HSE06 + spin-orbit coupling predicts that electrons in the conduction band of Ba2PtH6 (Cmce) has a thermopower S with 1e+18 carriers/cm³ at room temperature of -530 uV/K, a thermopower S with 1e+19 carriers/cm³ at room temperature of -334 uV/K, a thermopower S with 1e+20 carriers/cm³ at room temperature of -158 uV/K and a thermopower S with 1e+21 carriers/cm³ at room temperature of -54 uV/K.